* monoclinic HfO2 (space group P21/c), (100) surface, 5.0 Å film: r²SCAN+SOC E_vac − E_CBM 3.45 eV; vs measured: HfO2 (phase not stated): surface electron affinity = 2.5 eV
* monolayer InSe on Co(0001): r²SCAN+rVV10 with HSE06 band edges (remark: this method failed a lab check: a barrier's change between two contacts, against spectra) Schottky barrier to the conduction band 0.289 eV, Schottky barrier to the valence band 2.123 eV
* ordered Hf2.5Zr1.5N (space group Ibam): DFT-r2SCAN Hf 5d partial density of states at the Fermi level per eV per Hf atom 0.88, Zr 4d partial density of states at the Fermi level per eV per Zr atom 0.87, N 2p partial density of states at the Fermi level per eV per N atom 0.098
* Ag (111)/Nb2C (0001): r²SCAN+rVV10 interfacial work of separation 3.15 J m⁻², work of adhesion Wad (at most 2γ_metal) 2.48 J m⁻², Young's contact angle 0 °, film–substrate separation 2.50 angstrom
* Sc3CuNi2 (space group P4/mmm): DFT-PBEsol frequency of the lowest Γ-point optical mode (negative values denote imaginary frequencies) 93.70 cm^-1, phonon resistivity ρph perpendicular to c at T = 300 K 12.25 μΩ·cm, ρc (phonon-limited, 300 K) 17.55 μΩ·cm, electron-phonon coupling constant λ 0.336, electronic mean free path at T = 300 K 6.357 nm
* SnO2 glass, fluorine at an interstitial site: DFT-HSE06 (remark: this method failed its lab check; a learned potential made the glass) σ[ε(0/-1)] over sites, level referenced to the VBM 0.29 eV
* AgBr2 (space group C2/m): r²SCAN+rVV10 mean Ag Bader volume 18.3 Å3, mean Br Bader volume 31.7 Å3
* Th3Au2Si4 (space group C2/m): DFT-r2SCAN C_abs/V of a small sphere in water (400–700 nm) 16 μm²/μm³, C_abs/V of a small sphere in water (700–1350 nm) 4.8 μm²/μm³
* BaCaBiBr (space group R-3m): DFT-HSE06 volume 39.9 Å^3/atom
* La2MgAu3Sn4 (space group P-4m2): DFT-r2SCAN La 5d PDOS per atom integrated over occupied states 2.1, La 5d-band center vs. EF (occupied states) -2.46 eV, La 4f PDOS per atom integrated over occupied states 0.2, La 4f-band center vs. EF (occupied states) -1.59 eV, Au 5d PDOS per atom integrated over occupied states 9.6, Au 5d-band center vs. EF (occupied states) -5.30 eV
* Sc4HfAg (space group P4/mmm): PET-OMat-S (machine-learned potential) Hill-averaged shear modulus GH 27.18 GPa, aggregate Young's modulus Y (VRH) 71.56 GPa, elastic stiffness constant C11 99.24 GPa, elastic stiffness constant C12 38.92 GPa, elastic stiffness constant C13 55.60 GPa, elastic stiffness constant C33 86.06 GPa
* Y2Ge (space group P-62m): r²SCAN+rVV10 volume 25.6 Å^3/atom
* CuHg2BS4 (space group I-4), electrons: HSE06+SOC thermoelectric power (TEP) at 900 K with doping of 1e+18 per cubic centimetre -434 μV/K, thermoelectric power (TEP) at 900 K with doping of 1e+19 per cubic centimetre -246 μV/K, thermoelectric power (TEP) at 900 K with doping of 1e+20 per cubic centimetre -122 μV/K
* InMoO4F (space group C2/m): optB86b-vdW computed Eg 3.95 eV
* Hf5C4N (space group I4/m): DFT-PBEsol mean density of states in a window of roughly ±0.2 eV centred on EF 0.157 states/eV per atom
* Sr3IrO6 (space group P21/c): DFT-r2SCAN (remark: not the ground state; doubtful: two programs disagree under PBEsol) highest spin moment of any atom 1.391 μ_B